Calculated properties

Formula & Symmetry & Method & Result \\
\hline
cubic Laves phase Os2U & - & DFT-r2SCAN & U spin moment magnitude (with SOC) 1.64 Bohr magnetons; spin contribution to the total magnetic moment with SOC 1.74 μB per formula unit \\
Na4Y3NpS8 & R-3m & DFT-r2SCAN & Np spin moment magnitude (with SOC) 3.45 Bohr magnetons; spin contribution to the total magnetic moment with SOC 3.87 μB per formula unit \\
monoclinic CrMn4Te8 & C2/m & r2SCAN+rVV10 & Mn spin moment magnitude (with SOC) 3.98 Bohr magnetons; Cr spin moment magnitude (with SOC) 3.35 Bohr magnetons; Te spin moment magnitude (with SOC) 0.17 Bohr magnetons; spin contribution to the total magnetic moment with SOC 18.30 μB per formula unit \\
trigonal Cl6LiNpSn & P-31c & r2SCAN+rVV10 & Np spin moment magnitude (with SOC) 3.55 Bohr magnetons; spin contribution to the total magnetic moment with SOC 3.88 μB per formula unit \\